Formula  Space group  System  Method  Remark  Surface ionization potential (IP) [eV]
Rb2LiDyBr6(110) surface  Fm-3m  terminated by half a plane of Br, with Rb2LiDyBr2 beneath, from the bulk band edges  HSE  4f levels left out  7.76
Na5H29I2O24  P-1  (101) surface, ending in 3 H over H, from the bulk band edges  r2SCAN+rVV10  -  6.26
LiAlZr6I12  R-3  (11-20) surface  r2SCAN+rVV10  -  3.63
xenotime YPO4  I41/amd  (110) surface, ending in 2 O over YP, from the bulk band edges  HSE  -  8.98